We ran r2SCAN on hcp titanium and found that its conventional cell volume is 34.61 Å³, its number of atoms in the cell is 2 and its volume per atom is 17.31 Å³. When Rb2LiAmCl6 (rubidium lithium americium chloride) in Fm-3m is calculated with r2SCAN+rVV10, the conventional cell volume (Z = 4) is 1117 Å³. When Tl2AgCuS2 (thallium silver copper sulfide) in P21/c is calculated with r2SCAN, the conventional cell volume (Z = 2) is 312.2 Å³. When ruthenium metal is calculated with PBEsol, the conventional cell volume is 26.60 Å³ and the number of atoms in the cell is 2. When beta-lead(IV) oxide in P42/mnm is calculated with MACE-MPA-0 (machine-learned potential), the conventional cell volume is 89.19 Å³ and the number of atoms in the cell is 6. When copper is calculated with optB88-vdW, the conventional cell volume is 48.79 Å³ and the number of atoms in the cell is 4. When Ta2Ru2Al intermetallic in P4/mbm is calculated with MACE-MPA-0 (machine-learned potential), the conventional cell volume (Z = 2) is 165.2 Å³ and the volume per atom is 16.52 Å³. We ran BLYP on lead zirconate titanate 50/50 in R3m and found that its conventional cell volume (hexagonal axes, 30 atoms) is 433.6 Å³ and its volume per atom is 14.45 Å³. We ran r2SCAN+SOC on AlBBi2Ga4N4 in Cm and found that its conventional cell volume is 399.6 Å³ and its number of formula units Z is 2. When CuAuAl2S4 (copper gold aluminum sulfide) in I-4 is calculated with PBEsol, the conventional cell volume (Z = 2) is 306.9 Å³. We ran PET-OMat-S (machine-learned potential) on Cd2NiC10N4O8H14Cl4 in P-1 and found that its conventional cell volume (43 atoms) is 554.2 Å³. We ran PBEsol on KRbH2 (potassium rubidium hydride) in P4/mmm and found that its conventional cell volume is 96.57 Å³, its number of formula units Z is 1 and its volume per atom is 24.14 Å³. When CaGeBr6 in Fm-3m is calculated with PET-MAD-S 1.6 (machine-learned potential), the conventional cell volume (32 atoms) is 1230 Å³. We ran r2SCAN on V4InAlC2 (vanadium indium aluminum carbide) in P-6m2 and found that its conventional cell volume is 100.4 Å³, its number of formula units Z is 1 and its volume per atom is 12.55 Å³. When zinc-blende GeSn is calculated with GFN1-xTB (tight binding), the conventional cell volume is 226.3 Å³ and the number of formula units Z is 4. We ran r2SCAN on CoCuAl intermetallic in Pmmm (remark: doubtful) and found that its conventional cell volume (Z = 3) is 131.3 Å³. When VWSi2 in P21 is calculated with r2SCAN, the conventional cell volume is 110.3 Å³, the number of atoms in the cell is 8 and the volume per atom is 13.79 Å³. We ran r2SCAN+U on KNiGa2(PO4)3·2H2O in C2/c and found that its conventional cell volume (100 atoms) is 1131 Å³. When Pb2WMoO8 in I-4 is calculated with r2SCAN+rVV10, the conventional cell volume (24 atoms) is 353.5 Å³. When LiLaAs (lithium lanthanum arsenide) in P-6m2 is calculated with r2SCAN+rVV10, the conventional cell volume is 66.90 Å³ and the number of formula units Z is 1. When CoPdNi2Si8 (cobalt palladium nickel silicide) in Cm is calculated with PET-OMat-S (machine-learned potential), the conventional cell volume is 331.2 Å³, the number of formula units Z is 2 and the volume per atom is 13.80 Å³. When Al2As3Ga4P3 in Pm is calculated with PET-OMat-S (machine-learned potential), the conventional cell volume (Z = 1) is 266.9 Å³ and the volume per atom is 22.24 Å³. When Pb4SeSnTe4 in R3m is calculated with revTPSS, the conventional cell volume (hexagonal axes, 30 atoms) is 976.7 Å³. We ran r2SCAN on Ta3MoN2 (tantalum molybdenum nitride) in P4mm and found that its conventional cell volume is 76.26 Å³ and its number of formula units Z is 1. When ThMgCo2 intermetallic in Pmma is calculated with r2SCAN, the conventional cell volume (8 atoms) is 152.8 Å³. We ran r2SCAN+rVV10 on PbCdTe2 (lead cadmium telluride) in Amm2 and found that its conventional cell volume is 257.3 Å³ and its number of formula units Z is 2. When Cd4Hg2SSe5 in P3m1 is calculated with Stillinger-Weber (force field), the conventional cell volume is 328.0 Å³ and the number of atoms in the cell is 12. When WZnSi2 (tungsten zinc silicide) in I-4m2 is calculated with optB88-vdW, the conventional cell volume is 115.4 Å³, the number of atoms in the cell is 8 and the volume per atom is 14.42 Å³. We ran PET-OMat-S (machine-learned potential) on RuCu4 in R-3m and found that its conventional cell volume (hexagonal axes) is 185.7 Å³ and its number of atoms in the cell is 15. We ran EAM (force field) on Cu2AgAl intermetallic in Fm-3m and found that its conventional cell volume is 231.8 Å³ and its number of formula units Z is 4. We ran r2SCAN on SrCu2Te2 (strontium copper telluride) in I4/mmm and found that its conventional cell volume is 244.7 Å³ and its number of formula units Z is 2. When aluminum triiodide in P21/c is calculated with LAK, the conventional cell volume (Z = 4) is 695.4 Å³ and the volume per atom is 43.46 Å³.